Simulation summary

Within HSE06 hybrid DFT, Hf2MgN2S2 in R-3m is found to have a theoretical bandgap of 2.5 eV. Within HSE06 hybrid DFT, Cu3Rh2Ba in P6/mmm is found to have a theoretical bandgap of 0.0 eV.